Q: What does DFT-r2SCAN give for NaAcW2O8 (I-4)?
A: The average Bader charge of Na is 0.91 e, the average Bader charge of Ac is 2.42 e, the average Bader charge of W is 2.98 e and the average Bader charge of O is -1.16 e.